## Ca3BiP in Pnma, holes
r2SCAN + spin-orbit coupling results
remark: The undoped crystal's own electrons and holes change the coefficient by 10 μV/K or more up to 10¹⁸ per cm³ at 900 K, and the second set's often at heavier doping and lower temperature too. Those values hang on the gap, and on giving electrons and holes the same relaxation time. r2SCAN usually makes a gap too narrow
Seebeck coefficient at 600 K (doping 1e+18 per cm³): 543 μV/K
Seebeck coefficient at 600 K (doping 1e+19 per cm³): 350 μV/K
Seebeck coefficient at 600 K (doping 1e+20 per cm³): 184 μV/K
Seebeck coefficient at 600 K (doping 1e+21 per cm³): 58 μV/K

## Ba(NH3)(BH4)2 in Pnma, holes
r2SCAN + spin-orbit coupling results
remark: The holes are so heavy that they may hop rather than move in bands, which the calculation assumes
Seebeck coefficient at 600 K (doping 1e+18 per cm³): 794 μV/K
Seebeck coefficient at 600 K (doping 1e+19 per cm³): 595 μV/K
Seebeck coefficient at 600 K (doping 1e+20 per cm³): 396 μV/K
Seebeck coefficient at 600 K (doping 1e+21 per cm³): 193 μV/K

## Ba2Cd2As3 in C2/m, holes
r2SCAN + spin-orbit coupling results
remark: The undoped crystal's own electrons and holes change the coefficient by 10 μV/K or more up to 10¹⁹ per cm³ at 600 K and up to 10¹⁹ at 900 K, and the second set's often at heavier doping and lower temperature too. Those values, of which some even have their sign reversed, hang on the gap, and on giving electrons and holes the same relaxation time. r2SCAN usually makes a gap too narrow. HSE06 gives these bands a gap of 0.65 eV
Seebeck coefficient at 600 K (doping 1e+18 per cm³): 82 μV/K
Seebeck coefficient at 600 K (doping 1e+19 per cm³): 316 μV/K
Seebeck coefficient at 600 K (doping 1e+20 per cm³): 153 μV/K
Seebeck coefficient at 600 K (doping 1e+21 per cm³): 7 μV/K

## Zr2Ru3Sb2 in R3m, holes
HSE06 + spin-orbit coupling results
Seebeck coefficient at 600 K (doping 1e+18 per cm³): 561 μV/K
Seebeck coefficient at 600 K (doping 1e+19 per cm³): 365 μV/K
Seebeck coefficient at 600 K (doping 1e+20 per cm³): 188 μV/K
Seebeck coefficient at 600 K (doping 1e+21 per cm³): 62 μV/K

## KNa3WO5 in C2/m, electrons
r2SCAN + spin-orbit coupling results
remark: The electrons are so heavy that they may hop rather than move in bands, which the calculation assumes
Seebeck coefficient at 600 K (doping 1e+18 per cm³): -799 μV/K
Seebeck coefficient at 600 K (doping 1e+19 per cm³): -600 μV/K
Seebeck coefficient at 600 K (doping 1e+20 per cm³): -402 μV/K
Seebeck coefficient at 600 K (doping 1e+21 per cm³): -201 μV/K

## SiOF2 in Pnna, electrons
r2SCAN + spin-orbit coupling results
Seebeck coefficient at 600 K (doping 1e+18 per cm³): -522 μV/K
Seebeck coefficient at 600 K (doping 1e+19 per cm³): -325 μV/K
Seebeck coefficient at 600 K (doping 1e+20 per cm³): -148 μV/K

## LiSmGe in P-62m, holes
r2SCAN + spin-orbit coupling results
remark: The undoped crystal's own electrons and holes change the coefficient by 10 μV/K or more up to 10²⁰ per cm³ at 300 K, up to 10²⁰ at 600 K and up to 10²¹ at 900 K, and the second set's often at heavier doping and lower temperature too. Those values, of which some even have their sign reversed, hang on the overlap, and on giving electrons and holes the same relaxation time. r2SCAN can close a real gap. In the DFT code and without spin-orbit coupling, HSE06 gives these bands no gap
Seebeck coefficient at 600 K (doping 1e+18 per cm³): -46 μV/K
Seebeck coefficient at 600 K (doping 1e+19 per cm³): -40 μV/K
Seebeck coefficient at 600 K (doping 1e+20 per cm³): 35 μV/K
Seebeck coefficient at 600 K (doping 1e+21 per cm³): 96 μV/K

## Li2CrO4 (dilithium chromate) in R-3, electrons
r2SCAN + spin-orbit coupling results
remark: The electrons are so heavy that they may hop rather than move in bands, which the calculation assumes
Seebeck coefficient at 600 K (doping 1e+18 per cm³): -863 μV/K
Seebeck coefficient at 600 K (doping 1e+19 per cm³): -664 μV/K
Seebeck coefficient at 600 K (doping 1e+20 per cm³): -466 μV/K
Seebeck coefficient at 600 K (doping 1e+21 per cm³): -267 μV/K

## ScI3 in R-3, holes
r2SCAN + spin-orbit coupling results
Seebeck coefficient at 600 K (doping 1e+18 per cm³): 636 μV/K
Seebeck coefficient at 600 K (doping 1e+19 per cm³): 438 μV/K
Seebeck coefficient at 600 K (doping 1e+20 per cm³): 245 μV/K
Seebeck coefficient at 600 K (doping 1e+21 per cm³): 81 μV/K

## BaAgAuSiTe4 in C2, holes
HSE06 + spin-orbit coupling results
Seebeck coefficient at 600 K (doping 1e+18 per cm³): 370 μV/K
Seebeck coefficient at 600 K (doping 1e+19 per cm³): 283 μV/K
Seebeck coefficient at 600 K (doping 1e+20 per cm³): 108 μV/K

## MgTa2O6 in P321, electrons
r2SCAN + spin-orbit coupling results
Seebeck coefficient at 600 K (doping 1e+18 per cm³): -732 μV/K
Seebeck coefficient at 600 K (doping 1e+19 per cm³): -534 μV/K
Seebeck coefficient at 600 K (doping 1e+20 per cm³): -336 μV/K
Seebeck coefficient at 600 K (doping 1e+21 per cm³): -147 μV/K

## Sr2TaO3N in Cmcm, holes
r2SCAN + spin-orbit coupling results
Seebeck coefficient at 600 K (doping 1e+18 per cm³): 593 μV/K
Seebeck coefficient at 600 K (doping 1e+19 per cm³): 394 μV/K
Seebeck coefficient at 600 K (doping 1e+20 per cm³): 198 μV/K
Seebeck coefficient at 600 K (doping 1e+21 per cm³): 42 μV/K